DFT results

At the DFT (r2SCAN) level, NaLiCuH3 (space group P2_1/m) shows a cell volume V (12 atoms) of 136.9 Å³ and a volume per atom of 11.41 Å³.

According to r2SCAN+rVV10, CsNa2Au3Bi2 (space group R-3m) has a cell volume V (hexagonal axes, Z = 3) of 699.4 Å³ and a volume per atom of 29.14 Å³.

According to DFT-PBE, thorium oxide telluride (ThOTe) (space group P4/nmm) has a unit-cell volume (6 atoms) of 131.9 Å³.

According to SevenNet-l3i5 (machine-learned potential), cesium lead iodide dibromide (CsPbIBr2) (space group P4/mmm) has a unit cell volume of 230.5 Å³ and a number of formula units Z of 1.

According to hybrid DFT (HSE06), In2GaAlP3Sb (space group Cm) has a unit cell volume of 400.0 Å³ and a number of formula units Z of 2.

At the GFN1-xTB (tight binding) level, rhombohedral Bi2Se3 (space group R-3m) shows a cell volume (hexagonal axes) of 385.2 Å³, a number of atoms in the cell of 15 and a volume per atom of 25.68 Å³.

At the TM level, MgGa2PbN4 (space group I-42m) shows a volume of the unit cell (16 atoms) of 210.1 Å³.

At the DFT (r2SCAN) level, GdMoC2 (space group P6_3/mmc) shows a cell volume V (Z = 2) of 105.8 Å³.

According to DFT (r2SCAN), LaMgPd2Ga2 (space group P-3m1) has a volume of the conventional unit cell of 118.5 Å³, a number of formula units Z of 1 and a volume per atom of 19.75 Å³.

According to BEEF-vdW, K6B2As3P (space group P1) has a cell volume of 385.4 Å³ and a number of formula units Z of 1.

At the r2SCAN+rVV10 level, Sc2Al2Si11C11O6 (space group P3m1) shows a volume of the conventional unit cell of 336.3 Å³ and a number of formula units Z of 1.

At the SevenNet-0 (machine-learned potential) level, BaTlS6I (space group P-6m2) shows a volume of the conventional unit cell of 290.9 Å³, a number of formula units Z of 1 and a volume per atom of 32.32 Å³.

At the MACE-MPA-0 (machine-learned potential) level, Hf3ZrO8 (space group P-42m) shows a unit cell volume (12 atoms) of 136.9 Å³.

According to r2SCAN+rVV10, Ca2Cd2P2Te (space group R-3m) has a unit cell volume (hexagonal axes) of 519.5 Å³ and a number of formula units Z of 3.

According to DFT (r2SCAN), MgPbP2 (space group I-42d) has a conventional cell volume of 422.6 Å³ and a number of formula units Z of 4.

According to DFT-PBEsol, Ti2TaRu3 (space group Cmmm) has a unit cell volume (12 atoms) of 175.0 Å³.

At the DFT (r2SCAN) level, CaRh2Sb (space group Fm-3m) shows a cell volume V of 281.8 Å³ and a number of atoms in the cell of 16.

According to HSE06+D3, indium(II) sulfide (InS) (space group R3m) has a unit cell volume (hexagonal axes) of 304.4 Å³ and a number of formula units Z of 6.

At the DFT (r2SCAN) level, TbErAc2O6 (space group P2_1/c) shows a unit cell volume (Z = 2) of 318.2 Å³ and a volume per atom of 15.91 Å³.

At the DFT-PBE level, Cu2ScInW4O16 (space group C2) shows a cell volume (48 atoms) of 569.2 Å³.

At the r2SCAN+rVV10 level, Cr2OSI2 (space group Pmm2) shows a volume of the conventional unit cell (Z = 1) of 139.2 Å³.

According to DFT (r2SCAN), Nb3C2N (space group P6_3/mcm) has a conventional cell volume (12 atoms) of 132.0 Å³.

At the DFT (r2SCAN) level, LiNbCoAl (space group F-43m) shows a unit cell volume (Z = 4) of 207.1 Å³ and a volume per atom of 12.94 Å³.

According to AM05, SnGeSi10 (space group Cm) has a unit-cell volume (Z = 2) of 512.2 Å³.

At the DFT (r2SCAN) level, BaSrTiRuO6 (space group F-43m) shows a unit cell volume (40 atoms) of 496.0 Å³.

At the DFT-PBEsol level, TiPt (space group R-3m) shows a unit cell volume (hexagonal axes, 6 atoms) of 91.75 Å³.

At the DFT (LDA) level, rock-salt rubidium chloride shows a unit cell volume (Z = 4) of 259.0 Å³ and a volume per atom of 32.37 Å³.

According to DFT (r2SCAN), Ti2Ta3Si4 (space group P2_1/c) has a cell volume V (18 atoms) of 280.5 Å³.

According to DFT-PBE, cadmium(II) telluride (CdTe) (space group P6_3/mmc) has a unit cell volume of 116.4 Å³ and a number of formula units Z of 2.

According to DFT (r2SCAN), Mn5Pd15B (space group P4/mmm) has a unit-cell volume of 309.1 Å³ and a number of formula units Z of 1.

At the DFT-PBE level, LiScFe2O4 (space group P4/mmm) shows a unit cell volume (8 atoms) of 81.88 Å³.

At the DFT (r2SCAN) level, Ba3SrIr2O9 (space group P-3m1) shows a conventional cell volume (Z = 1) of 236.8 Å³ and a volume per atom of 15.79 Å³.